Simulation summary

crystal, symmetry, theory, result
Eu2SeF2, "I4/mmm, no. 139", r2SCAN, volume of the conventional unit cell (10 atoms) 199.7 Å³
strontium magnesium fluoride, "Pmn21, no. 31", PBE, volume of the conventional unit cell (Z = 2) 156.5 Å³